Calculated properties

Sn(SO4)2·2H2O (space group P21/c) by r²SCAN and r²SCAN+rVV10 → clamped-ion dielectric permittivity ε(∞) 2.61, ionic permittivity 3.57, real part of the refractive index 1.62, birefringence magnitude 0.047, reflectance R (hν < E<sub>g</sub>) 0.056, electronic polarizability α<sub>e</sub> 14.9 Å³ per formula unit
Fe(C<sub>4</sub>H<sub>4</sub>N<sub>8</sub>)(SCN)<sub>2</sub>·2H<sub>2</sub>O (space group P-1, triclinic) by r²SCAN and r²SCAN+rVV10 → clamped-ion dielectric permittivity ε(∞) 5.10, ionic permittivity 1.02, real part of the refractive index 2.26, birefringence magnitude 0.794, reflectance R (hν < E<sub>g</sub>) 0.149, electronic polarizability α<sub>e</sub> 43.7 Å³ per formula unit
LaP<sub>3</sub>O<sub>9</sub> (space group C222<sub>1</sub>, orthorhombic) by HSE06 → clamped-ion dielectric permittivity ε(∞) 2.57, real part of the refractive index 1.60, birefringence magnitude 0.051, reflectance R (hν < E<sub>g</sub>) 0.054, electronic polarizability α<sub>e</sub> 14.9 Å³ per formula unit [lab value: LaP3O9 (amorphous): refractive index 1.6 (at 546.1 nm)]
TbBi<sub>2</sub>O<sub>4</sub>Cl (space group P4/mmm, tetragonal) by r2SCAN → clamped-ion dielectric permittivity ε(∞) 5.10, ionic permittivity 19.7, real part of the refractive index 2.26, birefringence magnitude 0.149, reflectance R (hν < E<sub>g</sub>) 0.149, electronic polarizability α<sub>e</sub> 18.5 Å³ per formula unit
LaCuOSe (space group P4/nmm, tetragonal) by HSE06 → clamped-ion dielectric permittivity ε(∞) 6.46, real part of the refractive index 2.54, birefringence magnitude 0.177, reflectance R (hν < E<sub>g</sub>) 0.190, electronic polarizability α<sub>e</sub> 11.2 Å³ per formula unit
FeTi<sub>3</sub>Sn<sub>2</sub>(PO<sub>4</sub>)<sub>6</sub> (space group P1, triclinic) by HSE06 → clamped-ion dielectric permittivity ε(∞) 3.47, real part of the refractive index 1.86, birefringence magnitude 0.040, reflectance R (hν < E<sub>g</sub>) 0.091, electronic polarizability α<sub>e</sub> 50.9 Å³ per formula unit
Ba<sub>2</sub>ZnN<sub>2</sub> (space group I4/mmm, tetragonal) by HSE06 → clamped-ion dielectric permittivity ε(∞) 5.66, real part of the refractive index 2.38, birefringence magnitude 0.494, reflectance R (hν < E<sub>g</sub>) 0.167, electronic polarizability α<sub>e</sub> 16.3 Å³ per formula unit
Sr<sub>2</sub>BeSi<sub>2</sub>O<sub>7</sub> (space group P-42<sub>1</sub>m, tetragonal) by r2SCAN → clamped-ion dielectric permittivity ε(∞) 2.82, lowest zone-center optical phonon frequency 76 cm^-1, frequency of the highest optical mode at the Γ point (LO–TO splitting included) 1094 cm^-1, average polar-mode frequency ⟨ω⟩ 206 cm^-1
KAg<sub>3</sub>Se<sub>2</sub> (space group C2/m, monoclinic) by r2SCAN → clamped-ion dielectric permittivity ε(∞) 8.07, ionic permittivity 16.2, real part of the refractive index 2.84, birefringence magnitude 0.296, reflectance R (hν < E<sub>g</sub>) 0.230, electronic polarizability α<sub>e</sub> 24.3 Å³ per formula unit
La<sub>2</sub>MgFeO<sub>6</sub> (space group C2/m, monoclinic) by r²SCAN+U and HSE06 → clamped-ion dielectric permittivity ε(∞) 5.13, ionic permittivity 22.2, real part of the refractive index 2.26, birefringence magnitude 0.222, reflectance R (hν < E<sub>g</sub>) 0.150, electronic polarizability α<sub>e</sub> 16.5 Å³ per formula unit
Ba<sub>5</sub>Nb<sub>2</sub>O<sub>10</sub> (space group Cmc2<sub>1</sub>, orthorhombic) by r2SCAN (remark: has imaginary modes) → clamped-ion dielectric permittivity ε(∞) 4.06, real part of the refractive index 2.02, birefringence magnitude 0.062, reflectance R (hν < E<sub>g</sub>) 0.113, electronic polarizability α<sub>e</sub> 35.2 Å³ per formula unit, highest polar longitudinal optical phonon frequency 790 cm^-1
SrAsSe<sub>2</sub>F (space group P4/nmm, tetragonal) by r²SCAN and r²SCAN+rVV10 (remark: has imaginary modes) → clamped-ion dielectric permittivity ε(∞) 48.9, real part of the refractive index 6.99, birefringence magnitude 5.990, reflectance R (hν < E<sub>g</sub>) 0.562, electronic polarizability α<sub>e</sub> 24.6 Å³ per formula unit, highest polar longitudinal optical phonon frequency 400 cm^-1